DFT results

- B-type AlP3O9 in P21/c, at 600 K: r²SCAN phonon thermal conductivity in the a direction inside one 100 nm grain 1.6 W/mK, lattice contribution to the thermal conductivity along b within one grain of size 100 nm 1.5 W/mK, κL ∥ c (within one 100 nm grain) 2.0 W/mK
- monoclinic ZrPd8In2 in C2/m: r²SCAN atomic volume 16 A^3/atom
- tetragonal SrZnGa3 in I4mm: r²SCAN Vzz(Sr) 2.35 ×10²¹ V/m², EFG asymmetry parameter η at the Sr site 0.00, abs(CQ) for Sr 17.3 MHz, max. NQR freq. (Sr) 2.88 MHz, Vzz(Zn) -2.38 ×10²¹ V/m², EFG asymmetry parameter η at the Zn site 0.00
- trigonal ZnTa2O6 (zinc tantalate) in P321: r²SCAN enthalpy of formation -2.8 eV atom⁻¹
- InGaTeSe in P3m1: r2SCAN+rVV10 and r2SCAN Fröhlich α (electrons) 0.249, electron polaron binding energy 6.0 meV, polaron effective mass m*p (electron) 0.16 m₀, Fröhlich electron-phonon coupling parameter for holes 0.391, hole-polaron binding energy Eb 9.5 meV, h⁺ polaron eff. mass 0.29 m₀
- rhombohedral Sc4Ir2Si in R-3m: r²SCAN n(Sc 3d) per atom summed over filled states 1.9, centroid of the occupied Sc 3d PDOS (EF = 0) -2.44 eV, n(Ir 5d) per atom summed over filled states 8.1, centroid of the occupied Ir 5d PDOS (EF = 0) -3.07 eV, n(Si 3p) per atom summed over filled states 3.3, centroid of the occupied Si 3p PDOS (EF = 0) -3.21 eV
- trigonal MgZnPbAs2 in P3m1: r²SCAN n(Zn 3d) per atom summed over filled states 10, zinc 3d band centre (filled states only, valence band top at zero) -7.68 eV, n(Pb 6s) per atom summed over filled states 1.9, lead 6s band centre (filled states only, valence band top at zero) -8.19 eV, n(Pb 6p) per atom summed over filled states 1.7, n(As 4s) per atom summed over filled states 1.8
- tetragonal Mg5Zn2Sn in I4/mcm: r²SCAN Vzz(Zn) -1.63 ×10²¹ V/m², EFG asymmetry parameter η at the Zn site 0.45, abs(CQ) for Zn 4.82 MHz, max. NQR freq. (Zn) 1.40 MHz, Vzz(Sn) 6.11 ×10²¹ V/m², EFG asymmetry parameter η at the Sn site 0.00
- cubic Nb3Ni3C in Fd-3m: r²SCAN (remark: metallic, and in good metals electrons carry most of the heat) ratio of bulk to shear moduli (K/G) 1.99, vl 6.54 km/s, transverse acoustic velocity 3.59 km/s, average sound velocity 4.00 km/s, T_Debye 508 K, minimal lattice thermal conductivity (k_min) 1.4 W/mK
- orthorhombic ZrSi (zirconium monosilicide) in Pnma: r²SCAN DOS at EF 0.28 per eV per atom
- trigonal Y3AsS2 in P-3m1: HSE computed VBM–CBM gap 0.0 eV
- amorphous Sb37Ge10Te53: r2SCAN+rVV10 (remark: a learned potential made the glass) mass density 5.812 g/cm^3, elastic modulus (E) 23.319 GPa, ⟨CN⟩ 2.757, mean bond length 2.855 angstrom, per-atom formation energy 0.025 eV atom⁻¹
- AgMnF5 in C2/c: r2SCAN+U DOS at EF 0.19 per eV per atom
- tetragonal CaMnRhSi2 in I-4m2: r²SCAN imaginary part of the interband dielectric function at 3 eV 12, imaginary part of the interband dielectric function at 5 eV 5.8
- monoclinic Cd2Si2As3P (110) surface in C2, top layer a half-occupied layer of As, then Cd: r²SCAN averaged surface energy E_surf 0.75 J m-2, depth of empty surface states below the conduction band minimum 0.48 eV, average tensile surface stress (τ11 + τ22)/2 2.0 N/m
- rhombohedral Bi2O3 (bismuth oxide) in R3m: r²SCAN net magnetic moment μ 0.0 Bohr magnetons per atom
- rhombohedral La8SbP3Te4 in R-3m: r2SCAN+rVV10 real part of the relative permittivity at 633 nm 7.5, imaginary dielectric function ε2(633 nm) 2.3
- rhombohedral HfMn3CuZn in R3m: vdW-DF2 mean density of states in a window of roughly ±0.4 eV centred on EF 1.103 states/eV per atom, energy of mixing ΔE_mix (reference states: HfCu4Zn and HfMn4Zn, both in space group F-43m) 58.90 meV/atom
- tetragonal MgCd3Te4 in I-42m, -1.5% equibiaxial strain in (110): GGA-PBEsol direction-averaged hole mass mh (harmonic mean) 0.231 m₀, elastic strain energy 3.207 meV/atom, half-trace of the in-plane stress tensor (compression negative) -0.931 GPa
- cubic CsRbMnF6 in F-43m: r2SCAN + SOC magnetization due to electron spin 0.21 T
- tetragonal CoNiCu3Al5 in P4mm: MS-B86bl (remark: doubtful: it includes the strain energy of another functional's geometry) enthalpy of formation -0.4 eV atom⁻¹
- orthorhombic Ca6NbO8 in Cmmm: r²SCAN ρ 3.64 g/cm^3, ΔE vs. competing phases 91 meV/atom, energy of cohesion 5.88 eV atom⁻¹
- monoclinic Ru2Te3Se in Pm: r2SCAN+rVV10 average Bader volume per Ru atom 16.1 Å3, average Bader volume per Te atom 27.7 Å3, average Bader volume per Se atom 23.2 Å3
- orthorhombic K2CuNbSe4 in Fddd: r2SCAN+rVV10 and r2SCAN Fröhlich α (electrons) 3.13, electron polaron binding energy 54 meV, Fröhlich electron-phonon coupling parameter for holes 3.75, hole-polaron binding energy Eb 65 meV, mean polar LO phonon energy 17 meV
- MgB2C2 in Pnnm: r²SCAN vibrational free energy F_vib at T = 50 K 124 meV/atom, vibrational free energy F_vib at T = 100 K 123 meV/atom, vibrational free energy F_vib at T = 200 K 120 meV/atom, vibrational free energy F_vib at T = 298 K 113 meV/atom, vibrational free energy F_vib at T = 600 K 68 meV/atom, vibrational free energy F_vib at T = 1000 K -40 meV/atom
- orthorhombic Ba2NbWN5 in Cmc21: HSE computed minimum direct energy gap 3.03 eV, computed SOC-corrected band gap 2.75 eV, computed spin-orbit-corrected direct band-gap energy 3.00 eV
- monoclinic Co3Mn7O11 in Pm: r2SCAN+U (remark: the magnetic order is undecided) net magnetic moment μ 0.3 Bohr magnetons per atom
- tetragonal Ni4RhAl5 in P4/mmm: r²SCAN unscreened Drude ħω_p 5.86 eV, minimum principal-axis bare plasma energy ħω_p,min 5.48 eV, first (lowest) plasmon energy 18.57 eV, −ε′/ε″ (633 nm) 0.20, solar absorptance αs (opaque) 39 %, visible light transmittance of a 10 nm film 44 %
- monoclinic PbZrO4 in P2/c: r²SCAN electron Fröhlich coupling constant α 1.54, Fröhlich polaron binding energy for electrons 109.3 meV, electron large-polaron effective mass 0.758 m₀, high-frequency relative permittivity used in polaron modelling 5.41, ε_static (polaron model input) 22.0, mean LO-phonon energy ELO 69 meV
- orthorhombic Ca3Ta2O8 in Cmce: r²SCAN (remark: without LO-TO splitting) highest phonon wavenumber at q = 0 (without LO–TO splitting) 868 cm-1
- crystalline TaTi on amorphous Al2O3: r2SCAN with HSE06 band edges (remark: a learned potential made the glass; doubtful) hole Schottky barrier 4.397 eV
- CdSc2Se4 in Fd-3m, Cd on Sc's site: DD-RSH-CAM (-/0) acceptor level above the valence band 0.04 eV, (-/0) acceptor level below the conduction band 1.66 eV